Computed values

We ran HISS on the (101) surface of CoTi₄Ge₃ (I4/mcm) (d_slab = 11.0 Å) and found that its DOS within ~0.2 eV of EF is 0.473 states/eV per atom.
When CuYSi (P4/nmm) (under 6 GPa pressure) is calculated with TPSS, the DOS within ~0.2 eV of EF is 0.382 states/eV per atom.
We ran SCAN+rVV10 on AlWTi (P6₃/mmc) and found that its DOS within ~0.2 eV of EF is 0.503 states/eV per atom.
We ran vdW-DF-C09 on ordered ScP₀.₂₅As₀.₂₅Sb₀.₅ (P2/m) and found that its DOS within ~0.2 eV of EF is 0.201 states/eV per atom.
When AlAg₂Sc₃ (P-3m1) is calculated with LAK, the DOS within ~0.2 eV of EF is 0.692 states/eV per atom.
We ran LDA (VWN) on Mg2ZrN2 (P-3m1) (-3% uniaxial strain along [0001]) and found that its DOS within ~0.2 eV of EF is 0.244 states/eV per atom.
When ordered SnS₀.₅Se₁.₅ (P3m1) (with the lattice vectors of Mo₂SSe₃) is calculated with TASK, the DOS within ~0.2 eV of EF is 0.471 states/eV per atom.
When ZnNiHf₂N (P4/nmm) is calculated with DFT (PBEsol), the DOS within ~0.2 eV of EF is 0.416 states/eV per atom, the Voigt–Reuss–Hill shear modulus is 83.50 GPa, the aggregate Young's modulus Y (VRH) is 218.2 GPa, the elastic constant C11 is 256.9 GPa, the elastic constant C12 is 171.8 GPa and the elastic constant C13 is 136.0 GPa.